Computed values

Calculations on triclinic PdIn24As7Se48 (P1, no. 1) with r²SCAN+rVV10 (remark: the magnetic order is undecided) yield a net moment of 1.00 μB/formula unit. Calculations on SrNiO2 (Cmcm) with r²SCAN+U yield a magnetic moment of 0.00 μB per formula unit. Calculations on orthorhombic TaGa2 (Cmcm, no. 63) with r²SCAN yield a total magnetic moment of 0.00 μB/formula unit. Calculations on orthorhombic TiFeAl (Cmcm, no. 63) with r²SCAN yield a net moment of 1.12 μB/formula unit. Calculations on monoclinic Hf2Te (C2/m, no. 12) with r²SCAN+rVV10 yield a net moment of 0.00 μB/formula unit. With r²SCAN+rVV10, we obtain for MgHSI (P63mc) a net magnetic moment of 0.00 μB per formula unit. Calculations on FePb2TaSe6 (Fm-3m) with LDA+U (remark: another spin order may be lower) yield a net magnetic moment of 4.62 μB per formula unit. Calculations on tetragonal SrInBi (P4/nmm, no. 129) with r²SCAN+rVV10 yield a total magnetization per formula unit of 0.00 μB. With r²SCAN, we obtain for monoclinic CdFe4O7 (C2/c, no. 15) a magnetic moment of 0.00 μB/formula unit. Calculations on monoclinic Co2Cu5Ni5 (C2/m, no. 12) with r²SCAN+rVV10 (remark: another spin order may be lower) yield a net magnetic moment of 6.53 μB per formula unit. With r²SCAN, we obtain for Au3PSe4 (Pmn21) a total magnetic moment of 0.00 μB/formula unit. Calculations on tetragonal MnRuZn2 (P4/mmm, no. 123) with r²SCAN yield a magnetic moment of 4.53 μB/formula unit. With PBEsol, we obtain for monoclinic Na2C2O5 (P21, no. 4) a net moment of 0.00 μB/formula unit. With r²SCAN+U, we obtain for hexagonal SrCoGe2O6 (P63, no. 173) (remark: the magnetic order is undecided) a total spin moment of 3.0 μB per formula unit. With r²SCAN+rVV10, we obtain for Ti3Cr3CN5 (P3m1) (remark: another spin order may be lower) a magnetic moment per formula unit of 8.35 μB. Calculations on tetragonal Fe6AlSi (P4/mmm, no. 123) with PBEsol yield a total moment μ_tot of 13.12 μB per formula unit. Calculations on orthorhombic Rb4Pt (Cmcm, no. 63) with r²SCAN+rVV10 yield a magnetic moment of 0.00 μB/formula unit. With r²SCAN, we obtain for TaAg2 (P6/mmm) a net magnetic moment of 0.00 μB/formula unit. With r²SCAN+rVV10, we obtain for orthorhombic Ba4In2Te2Se5 (Pnma, no. 62) a magnetic moment of 0.00 μB per formula unit. With AM05, we obtain for FeB-type LaSi a total magnetization per formula unit of 0.00 μB. Calculations on orthorhombic MgRuB (Pnma, no. 62) with r²SCAN (remark: the magnetic order is undecided) yield a net moment of 0.10 μB/formula unit. Calculations on monoclinic Fe6Sn (C2/m, no. 12) with r²SCAN (remark: another spin order may be lower) yield a magnetic moment of 15.64 μB per formula unit. With HSE06, we obtain for cubic RuFeCoGa (F-43m, no. 216) a magnetic moment per formula unit of 4.90 μB. With PBE, we obtain for ScPt4Ag4 (I4/mmm) a net moment per formula unit of 0.00 μB.